| Formula | Symmetry | Case | Theory | Result |
|---|---|---|---|---|
| Mo2GaC | P-6m2 | - | r²SCAN | volume 13.0 A^3/atom |
| SrSiTeO₆ | P312, #149 | n-type carriers | r2SCAN+SOC | S at carrier concentration 1e+18 cm⁻³ and T = 900 K -570 μV/K; S at carrier concentration 1e+19 cm⁻³ and T = 900 K -373 μV/K; S at carrier concentration 1e+20 cm⁻³ and T = 900 K -187 μV/K; S at carrier concentration 1e+21 cm⁻³ and T = 900 K -59 μV/K |